First-principles data

monoclinic arsenic telluride, +3% uniaxial strain along [001], other dimensions held / r2SCAN+D3(BJ) / energy difference ΔE with respect to the unstrained lattice 3.250 meV/atom / uniaxial stress (tension positive) 1.173 GPa
cubic perovskite potassium tantalate, +2.4% shear strain between [001] and [110] / rev-vdW-DF2 / energy difference ΔE with respect to the unstrained lattice 2.322 meV/atom / τ_shear 2.402 GPa